{"formula": "thallium(I) hexachloroosmate(IV)", "sg": "I4/mmm, #139", "xc": "HSE06 hybrid DFT", "calculated energy gap [eV]": 1.46}
{"formula": "Ga3BN3As", "sg": "P3m1", "xc": "r2SCAN-L", "formation energy per atom [eV/atom]": -0.16}
{"formula": "intermetallic PrMn4Al8", "sg": "I4/mmm, #139", "case": "(1 1 0)-oriented surface, top layer half a layer of PrMn2, then 2 Al", "xc": "r2SCAN meta-GGA", "work function φ [eV]": 3.48}
{"formula": "TmMn2", "sg": "P63/mmc", "xc": "r2SCAN meta-GGA", "remark": "4f moments left out", "volume scaling exponent of the magnetic moment": 0.72, "bulk modulus B [GPa]": 58.3}
{"formula": "Hf2MoCo6Al3", "sg": "P4/mmm", "xc": "MACE-MPA-0 (machine-learned potential)", "remark": "doubtful: it relaxed to a cell whose proportions differ from the given one's by over 8%", "bulk elastic modulus [GPa]": 189}
{"formula": "intermetallic Zr3Rh2In3", "sg": "P-62m, #189", "case": "(10-10)-oriented surface", "xc": "r2SCAN meta-GGA", "surface energy σ [J/m^2]": 1.51}
{"formula": "Zn3(AsO4)2", "sg": "P21/c", "case": "interstitial Zn", "xc": "r2SCAN with HSE06 band edges", "unpaired electron count at charge +2": 0.00, "unpaired electron count at charge +1": 1, "unpaired electron count at charge 0": 0.00}
{"formula": "ordered Cs0.5Li0.5Cl", "sg": "C2/c, #15", "xc": "r2SCAN+rVV10", "RMS atomic displacement (Cl, a axis, 298 K) [Å]": 0.170, "√⟨u_b²⟩ of Cl at 298 K [Å]": 0.185, "rms vibrational amplitude of chlorine in the c direction at 298 K [Å]": 0.154}